Compound & Space group & Theory & Remark & Result \\
\hline
Ag2S & Cmcm & HSE06 & doubtful: it relaxed to a cell whose proportions differ from the given one's by over 8% & volume of the conventional unit cell 269.5 Å³; number of atoms in the cell 12 \\
HfSn3O8 & Cmmm & PBE & - & unit-cell volume 303.8 Å³; number of formula units Z 2 \\
EuLiO2 & R-3m & SevenNet-l3i5 (machine-learned potential) & - & volume of the conventional unit cell (hexagonal axes, 12 atoms) 199.0 Å³; volume per atom 16.58 Å³ \\
Nb2RuCo & P4/mmm & r²SCAN & - & cell volume 59.49 Å³; number of formula units Z 1 \\